Computed values

| formula | symmetry | functional | remark | result |
|---|---|---|---|---|
| BaSi2O2N2 | Cmc21 | r²SCAN | signs depend on the cell's orientation | NLO coefficient d31 1.52 pm/V; NLO coefficient d33 -0.62 pm/V; NLO coefficient d32 0.58 pm/V |
| ferroelectric RbH2PO4 | Fdd2 | r²SCAN | signs depend on the cell's orientation | NLO coefficient d31 -0.55 pm/V; NLO coefficient d32 0.32 pm/V; NLO coefficient d33 -0.07 pm/V |
| Cd₄Te₂SeS | I4̄2m | r²SCAN | signs depend on the cell's orientation | NLO coefficient d14 39.7 pm/V |
| PN2H | P212121 | r²SCAN | signs depend on the cell's orientation | NLO coefficient d14 -3.65 pm/V |